Computed values

Task: estimate the HSE06+D3 result for HfAsI [Pmmn].
Answer: net magnetic moment μ 0.00 μB per atom

Task: estimate the r²SCAN+rVV10 result for AgAlSnSe₄ [I-4].
Answer: net magnetic moment μ 0.00 μB per atom

Task: estimate the r2SCAN result for SrCaNF [R3m].
Answer: net magnetic moment μ 0.00 μB per atom

Task: estimate the HSE06 result for Cs₃(NO₂)₂(N₃) [Imm2].
Answer: net magnetic moment μ 0.00 μB per atom

Task: estimate the PBE result for K2Au [I4/mmm].
Answer: net magnetic moment μ 0.00 μB per atom

Q: What does HSE06+D3 give for K₂GeF₆ (potassium fluorogermanate) [P-3m1]?
A: The net magnetic moment μ is 0.00 μB per atom.

Q: What does r²SCAN+rVV10 give for P4O7S [P21/m]?
A: The net magnetic moment μ is 0.00 μB per atom.

Q: What does r²SCAN+rVV10 give for Rb₄Ga₄SiBr₁₂ [P1]?
A: The net magnetic moment μ is 0.00 μB per atom.

Q: What does r2SCAN give for SrMnN2 [I-42d]?
A: The net magnetic moment μ is 0.75 μB per atom.

Q: What does HSE06 give for zabuyelite (lithium carbonate) [C2/c]?
A: The net magnetic moment μ is 0.00 μB per atom.

Q: What does r2SCAN give for Na5CuO2Te [P4/mmm]?
A: The net magnetic moment μ is 0.00 μB per atom.

Q: What does r2SCAN give for Cu₂NiO₄ [R3m]?
A: The net magnetic moment μ is 0.00 μB per atom.